HfTa2N in P4/nmm
functional: DFT (PBEsol)
lowest zone-centre optic mode frequency (negative when imaginary): 73.34 cm⁻¹

K$_3$BrI$_2$ in Imm2
functional: PET-OMAD-S (machine-learned potential)
lowest zone-centre optic mode frequency (negative when imaginary): 16.32 cm⁻¹

Sc$_3$In$_3$YN$_7$ in R3m
functional: PET-OMAD-S (machine-learned potential)
lowest zone-centre optic mode frequency (negative when imaginary): 60.85 cm⁻¹
κ$_l$,avg (300 K): 6.903 W/m-K
lattice thermal conductivity perpendicular to the c axis at room temperature: 7.753 W/m-K
κ$_{ph}$ ∥ c at room temperature: 5.203 W/m-K
isotopically pure lattice thermal conductivity κ$_{pure}$ at room temperature, averaged over x, y and z: 6.908 W/m-K

NbVAu$_2$ in P4/mmm, +1.5% biaxial strain in the (110) plane
functional: HSE03
lowest zone-centre optic mode frequency (negative when imaginary): 66.92 cm⁻¹

Ba$_2$LuO$_3$F in P4/nmm
functional: r2SCAN meta-GGA
lowest zone-centre optic mode frequency (negative when imaginary): 38.71 cm⁻¹
orientationally averaged electronic relative permittivity ε$_r$,∞: 3.522
static refractive index n(0) averaged over directions: 1.877
refractive index difference n$_e$ − n$_o$: -0.028

Ag$_2$MnPbSe$_4$ in I$\bar{4}$2m
functional: r2SCAN meta-GGA
lowest zone-centre optic mode frequency (negative when imaginary): 35.96 cm⁻¹

Li$_2$AgBiF$_6$ in R3
functional: r2SCAN meta-GGA
lowest zone-centre optic mode frequency (negative when imaginary): 74.04 cm⁻¹
orientationally averaged electronic relative permittivity ε$_r$,∞: 2.885
static refractive index n(0) averaged over directions: 1.699
refractive index difference n$_e$ − n$_o$: -0.029

MgBeZnTe$_3$ in P3m1
functional: PET-MAD-S 1.6 (machine-learned potential)
lowest zone-centre optic mode frequency (negative when imaginary): 37.14 cm⁻¹
κ$_l$,avg (300 K): 13.38 W/m-K
lattice thermal conductivity perpendicular to the c axis at room temperature: 15.21 W/m-K
κ$_{ph}$ ∥ c at room temperature: 9.722 W/m-K
isotopically pure lattice thermal conductivity κ$_{pure}$ at room temperature, averaged over x, y and z: 14.23 W/m-K

TaWGeSi$_3$ in P4mm, +1.6% biaxial strain in the (100) plane
functional: r2SCAN meta-GGA
lowest zone-centre optic mode frequency (negative when imaginary): 133.4 cm⁻¹

CsAgF$_2$ in R$\bar{3}$m
functional: PET-MAD-S 1.6+D3(BJ) (machine-learned potential)
lowest zone-centre optic mode frequency (negative when imaginary): 66.81 cm⁻¹

Pt$_3$Au$_2$Cu in P$\bar{3}$m1
functional: DFT (PBEsol)
lowest zone-centre optic mode frequency (negative when imaginary): 30.56 cm⁻¹

BaCuGa$_2$ in R$\bar{3}$m
functional: PET-OMat-S (machine-learned potential)
lowest zone-centre optic mode frequency (negative when imaginary): 66.01 cm⁻¹

CaLa$_2$AuAl$_3$Ge$_2$ in Amm2
functional: DFT (PBEsol)
lowest zone-centre optic mode frequency (negative when imaginary): 66.97 cm⁻¹
electron-phonon coupling strength λ: 0.527
electron mean free path λ (300 K): 3.792 nm

InLaPt$_2$Al$_2$ in P$\bar{3}$m1
functional: r2SCAN meta-GGA
lowest zone-centre optic mode frequency (negative when imaginary): 61.87 cm⁻¹

ordered BaScAs$_{0.5}$P$_{0.5}$ in Imma
functional: r2SCAN meta-GGA
lowest zone-centre optic mode frequency (negative when imaginary): 49.24 cm⁻¹

HfPd$_6$Zn in P4/mmm
functional: HSE06 hybrid DFT
lowest zone-centre optic mode frequency (negative when imaginary): 94.93 cm⁻¹

ordered Sn$_{0.25}$Si$_{0.75}$ in P$\bar{3}$m1, at 1.5 GPa
functional: r2SCAN meta-GGA
lowest zone-centre optic mode frequency (negative when imaginary): 49.94 cm⁻¹
κ$_l$,avg (300 K): 52.91 W/m-K
lattice thermal conductivity perpendicular to the c axis at room temperature: 61.61 W/m-K
κ$_{ph}$ ∥ c at room temperature: 35.53 W/m-K
isotopically pure lattice thermal conductivity κ$_{pure}$ at room temperature, averaged over x, y and z: 59.66 W/m-K

Ca$_2$LiO$_2$Br in R$\bar{3}$m
functional: r2SCAN meta-GGA
lowest zone-centre optic mode frequency (negative when imaginary): 72.33 cm⁻¹
orientationally averaged electronic relative permittivity ε$_r$,∞: 3.150
static refractive index n(0) averaged over directions: 1.775
refractive index difference n$_e$ − n$_o$: -0.099

YSn in Cmcm
functional: HSE06 hybrid DFT
lowest zone-centre optic mode frequency (negative when imaginary): 72.75 cm⁻¹

ordered ZnS$_{0.4}$Se$_{0.2}$Te$_{0.4}$ in R3m
functional: r2SCAN meta-GGA
lowest zone-centre optic mode frequency (negative when imaginary): 34.88 cm⁻¹

wurtzite GaN in P63mc, +2.25% shear strain between [1-100] and [11-20]
functional: GFN1-xTB (tight binding)
lowest zone-centre optic mode frequency (negative when imaginary): 96.91 cm⁻¹

SrMg3SnN4 in Cm, +2.25% biaxial strain in the (001) plane
functional: SevenNet-0 (machine-learned potential)
lowest zone-centre optic mode frequency (negative when imaginary): 52.47 cm⁻¹

CaPb$_2$Te$_2$Se in Immm
functional: PET-OMat-S (machine-learned potential)
lowest zone-centre optic mode frequency (negative when imaginary): 37.88 cm⁻¹

VWB$_2$ in Amm2, at 10 GPa
functional: r2SCAN meta-GGA
lowest zone-centre optic mode frequency (negative when imaginary): 240.9 cm⁻¹

wurtzite BeO in P63mc
functional: r2SCAN meta-GGA
lowest zone-centre optic mode frequency (negative when imaginary): 338.3 cm⁻¹
κ$_l$,avg (300 K): 353.4 W/m-K
lattice thermal conductivity perpendicular to the c axis at room temperature: 355.7 W/m-K
κ$_{ph}$ ∥ c at room temperature: 348.9 W/m-K
isotopically pure lattice thermal conductivity κ$_{pure}$ at room temperature, averaged over x, y and z: 361.7 W/m-K
experiment: thermal conductivity = 270 W/(m K) (ceramic, 323 K, 99.5% BeO), thermal conductivity = 370 W/(m K) (bromellite, in the basal plane), thermal conductivity = 250 W/(m K) (wurtzite, ceramic)

cubic BaFeO$_3$, +2.4% biaxial strain in the (111) plane, other dimensions held
functional: DFT (PBEsol)
lowest zone-centre optic mode frequency (negative when imaginary): 71.32 cm⁻¹

C$_2$H$_7$ClN$_4$O$_5$ in P2$_1$/c, at 4 GPa
functional: r2SCAN+D3(BJ)
lowest zone-centre optic mode frequency (negative when imaginary): 67.79 cm⁻¹

Rb3AuBr2 in Immm
functional: SG4
lowest zone-centre optic mode frequency (negative when imaginary): 34.43 cm⁻¹

BiSbO4 in Cmc21
functional: MACE-MPA-0+D3(BJ) (machine-learned potential)
lowest zone-centre optic mode frequency (negative when imaginary): 62.01 cm⁻¹

KRhTe$_2$ in R$\bar{3}$m
functional: r2SCAN meta-GGA
lowest zone-centre optic mode frequency (negative when imaginary): 89.23 cm⁻¹
κ$_l$,avg (300 K): 3.558 W/m-K
lattice thermal conductivity perpendicular to the c axis at room temperature: 4.411 W/m-K
κ$_{ph}$ ∥ c at room temperature: 1.852 W/m-K
isotopically pure lattice thermal conductivity κ$_{pure}$ at room temperature, averaged over x, y and z: 3.602 W/m-K

CaZn$_5$P$_4$ in P$\bar{3}$m1
functional: PET-OMat-S (machine-learned potential)
lowest zone-centre optic mode frequency (negative when imaginary): -28.95 cm⁻¹

ordered Ga$_{0.2}$Al$_{0.8}$Sb in I$\bar{4}$m2
functional: PET-OMAD-S+D3(BJ) (machine-learned potential)
lowest zone-centre optic mode frequency (negative when imaginary): 48.44 cm⁻¹
κ$_l$,avg (300 K): 28.29 W/m-K
lattice thermal conductivity perpendicular to the c axis at room temperature: 31.48 W/m-K
isotopically pure lattice thermal conductivity κ$_{pure}$ at room temperature, averaged over x, y and z: 28.76 W/m-K